Simulation summary

At the PBEsol+DMFT level, a (010) slab of Ti₃Sn (space group Cmcm, #63) (slab thickness = 5.2 Å) shows a linear specific heat coefficient γ of 31.664 mJ/(mol K²).
At the r2SCAN level, BaSr₂Ca₄ (space group P3m1, #156) shows a convex hull distance ΔE_hull of 21 meV/atom, a cohesive energy of the solid of 1.98 eV atom⁻¹, a DOS(EF) of 0.64 per eV per atom, a γ_bare of 10.57 mJ/(mol K²) and a mass density of 2.24 g/cm3.
According to r2SCAN+rVV10, KAg₂IrBr₈ (space group P-1, #2) has a convex hull distance ΔE_hull of 38 meV/atom, a cohesive energy of the solid of 2.82 eV atom⁻¹, a DOS(EF) of 0.45 per eV per atom, a γ_bare of 12.6 mJ/(mol K²), a mass density of 5.41 g/cm3 and a SOC-corrected formation energy of -0.592 eV atom⁻¹.
According to r2SCAN, HfZrNiP (space group P2₁/m, #11) has a convex hull distance ΔE_hull of 0.0 meV/atom, a cohesive energy of the solid of 6.10 eV atom⁻¹, a DOS(EF) of 0.46 per eV per atom, a γ_bare of 4.36 mJ/(mol K²), a mass density of 9.10 g/cm3 and a SOC-corrected formation energy of -1.076 eV atom⁻¹.
At the r2SCAN level, Y₂Co₂In (space group Immm, #71) shows a convex hull distance ΔE_hull of 98 meV/atom, a cohesive energy of the solid of 4.27 eV atom⁻¹, a DOS(EF) of 0.77 per eV per atom, a γ_bare of 9.10 mJ/(mol K²) and a mass density of 6.62 g/cm3.
According to PBEsol+DMFT, BaCoNiP2 (space group I-4m2) has a linear specific heat coefficient γ of 12.645 mJ/(mol K²).
According to PBEsol+DMFT, IrCo₄ (space group C2/m, #12) (uniaxial strain ∥ [100]: -0.8%) has a linear specific heat coefficient γ of 50.30 mJ/(mol K²).
At the r2SCAN level, Hf₂AuAl (space group P4/mmm, #123) shows a convex hull distance ΔE_hull of 96 meV/atom, a cohesive energy of the solid of 5.37 eV atom⁻¹, a DOS(EF) of 0.76 per eV per atom, a γ_bare of 7.20 mJ/(mol K²), a mass density of 12.85 g/cm3 and a SOC-corrected formation energy of -0.449 eV atom⁻¹.
At the r2SCAN level, SrPd₂In (space group Pnma, #62) (temperature: 1150, phases: both) shows a H_liquid − H_crystal at T = 1150 K (AIMD) of 56.4 kJ/mol, a crystal-to-liquid volume change at 1150 K from ab initio molecular dynamics of 3.7 %, a ρ_liq (1150 K, AIMD) of 6.92 g/cm3, an average diffusion constant of atoms in the liquid at T = 1150 K by ab initio MD of 0.9 10⁻⁵ cm²/s, an electronic density of states at the Fermi level of the liquid at 1150 K from ab initio molecular dynamics of 0.43 per eV and atom and a V_cryst (AIMD, 1150 K) of 24.03 Å³/atom.
According to r2SCAN, Zr₁₀IrSb₅ (space group I422, #97) has a convex hull distance ΔE_hull of 13 meV/atom, a cohesive energy of the solid of 5.60 eV atom⁻¹, a DOS(EF) of 0.70 per eV per atom, a γ_bare of 26.4 mJ/(mol K²), a mass density of 8.17 g/cm3 and a SOC-corrected formation energy of -0.800 eV atom⁻¹.
According to r2SCAN, harmonic, at constant volume, Ti₂Al₄C₅ (space group R-3m, #166) has a r2SCAN harmonic phonon heat capacity at 298 K of 185 J/(mol K).
At the r2SCAN level, Pt₃Bi₄ (space group C2/m, #12) shows a convex hull distance ΔE_hull of 21 meV/atom, a cohesive energy of the solid of 3.99 eV atom⁻¹, a DOS(EF) of 0.46 per eV per atom, a γ_bare of 7.56 mJ/(mol K²), a mass density of 13.5 g/cm3 and a SOC-corrected formation energy of -0.151 eV atom⁻¹.
At the r2SCAN level, IrPt4 (space group I4/m) shows a convex hull distance ΔE_hull of 50 meV/atom, a cohesive energy of the solid of 5.92 eV atom⁻¹, a DOS(EF) of 1.47 per eV per atom, a γ_bare of 17.25 mJ/(mol K²), a mass density of 21.45 g/cm3 and a SOC-corrected formation energy of 0.051 eV atom⁻¹.
According to PBEsol+DMFT, TiZrGe (space group Ima2, #46) (remark: doubtful: differences from other cells or methods may come from unequal k-meshes, smearings or other settings) has a linear specific heat coefficient γ of 4.839 mJ/(mol K²).
At the PBEsol+DMFT level, Ti5TaCo4 (space group P4/mmm) shows a linear specific heat coefficient γ of 44.91 mJ/(mol K²).
At the r2SCAN level, CeEu₃O₆ (space group R-3, #148) shows a convex hull distance ΔE_hull of 2 meV/atom, a cohesive energy of the solid of 6.12 eV atom⁻¹, a DOS(EF) of 1.13 per eV per atom, a γ_bare of 26.6 mJ/(mol K²) and a mass density of 6.94 g/cm3.
At the r2SCAN level, Sc3Mg4In (space group Immm) shows a convex hull distance ΔE_hull of 38 meV/atom, a cohesive energy of the solid of 2.82 eV atom⁻¹, a DOS(EF) of 0.60 per eV per atom, a γ_bare of 11.36 mJ/(mol K²) and a mass density of 3.16 g/cm3.
Measurements on CdSe (hexagonal, point group 6mm, P63mc) find a heat capacity of 49.4 J/(mol K) (single crystal, 298 K). At the r2SCAN+rVV10 level, cadmium selenide (CdSe) (space group R3m, #160) shows an isochoric heat capacity CV at T = 50 K of 22.2 J/(mol K), an isochoric heat capacity CV at T = 100 K of 37.4 J/(mol K), an isochoric heat capacity CV at T = 200 K of 46.0 J/(mol K), an isochoric heat capacity CV at T = 298 K of 48.0 J/(mol K), an isochoric heat capacity CV at T = 600 K of 49.4 J/(mol K) and an isochoric heat capacity CV at T = 1000 K of 49.8 J/(mol K).
According to PBEsol, Sc₂RuIr (space group P4/mmm, #123) has a minimum optical phonon frequency ω_min at the Γ point (imaginary modes negative) of 132.2 1/cm, a linear CTE α_avg (300 K) of 8.233 ppm/K, an in-plane (⊥ c) coefficient of linear thermal expansion at 300 K of 8.178 ppm/K, a linear thermal expansion coefficient parallel to the c axis at 300 K of 8.342 ppm/K, a Grüneisen γ(300 K) of 1.733 and a molar heat capacity at constant pressure and 300 K of 95.24 J/(mol K).
According to r2SCAN, Zr₂Ni₂Au (space group P4/mbm, #127) has a convex hull distance ΔE_hull of 0.0 meV/atom, a cohesive energy of the solid of 5.39 eV atom⁻¹, a DOS(EF) of 0.55 per eV per atom, a γ_bare of 6.50 mJ/(mol K²), a mass density of 10.16 g/cm3 and a SOC-corrected formation energy of -0.585 eV atom⁻¹.
According to a learned potential, harmonic, at constant volume, without any electrons' part, on a structure that the potential relaxed and DFT didn't, NaSi₆N₄ (space group Cc, #9) has a harmonic heat capacity at 298 K by a learned potential of 177 J/(mol K).
At the PBEsol+DMFT level, Pt₇Ni₂ (space group P-31m, #162) ((11-20) in-plane biaxial strain of +2.4%, no out-of-plane cell relaxation) shows a linear specific heat coefficient γ of 64.620 mJ/(mol K²).
According to a learned potential, harmonic, at constant volume, without any electrons' part, on a structure that the potential relaxed and DFT didn't, BaPr₃Cu₄ (space group Pmmm, #47) (element: Ba) has a harmonic heat capacity at 298 K by a learned potential of 194.4 J/(mol K).
According to r2SCAN, FrAuTl₂ (space group Cmcm, #63) has a convex hull distance ΔE_hull of 2 meV/atom, a DOS(EF) of 0.67 per eV per atom, a γ_bare of 6.28 mJ/(mol K²), a mass density of 9.67 g/cm3 and a SOC-corrected formation energy of -0.178 eV atom⁻¹.